At the HSE06 with spin–orbit coupling level, electrons in Sc2Te3 (space group P-31c) shows a thermoelectric power at 900 K and a carrier density of 1e+18 cm⁻³ of 191 uV/K, a thermoelectric power at 900 K and a carrier density of 1e+19 cm⁻³ of -132 uV/K, a thermoelectric power at 900 K and a carrier density of 1e+20 cm⁻³ of -330 uV/K and a thermoelectric power at 900 K and a carrier density of 1e+21 cm⁻³ of -140 uV/K.
According to r2SCAN+U, Cs3Fe2F9 (space group P63/mmc) has a calculated band gap of 3.97 eV.
According to r2SCAN with spin–orbit coupling, electrons in β-NaCaAlF$_{6}$ has a thermoelectric power at 300 K and a carrier density of 1e+18 cm⁻³ of -423 uV/K, a thermoelectric power at 300 K and a carrier density of 1e+19 cm⁻³ of -231 uV/K and a thermoelectric power at 300 K and a carrier density of 1e+20 cm⁻³ of -78 uV/K.
According to r2SCAN+rVV10, melt-quenched amorphous SnGe$_{5}$SbTe$_{3}$ (remark: a learned potential made the glass; this method failed its lab check; its conductivities tend to be low) has an AF thermal conductivity at 300 K of 0.197 W/(m·K) and a thermal diffusivity α at 300 K of 0.142 mm²/s.
At the r2SCAN meta-GGA level, the (103) surface of LaAl4 (space group I4/mmm) shows a work function φ of 4.02 eV.
According to r2SCAN meta-GGA, PdAu$_{2}$F$_{8}$ (space group P2$_{1}$/c) has a ⟨μ$_{spin}$(Pd)⟩ including induced moments of 2 μ_B.
According to HSE06 hybrid DFT, Al on Ti's site next to Y on Ti's site in anatase TiO2 (space group I41/amd) (remark: the host may rearrange around Y_Ti(+1)) has a complex binding energy (Al$_\text{Ti}$[-] + Y$_\text{Ti}$[+] -> (Al$_\text{Ti}$-Y$_\text{Ti}$)[0], energy cost of separating the pair) of 0.76 eV.
At the HSE06 hybrid DFT level, In$_{2}$WO$_{4}$ (space group P$\bar{3}$m1) shows a calculated band gap of 2.74 eV.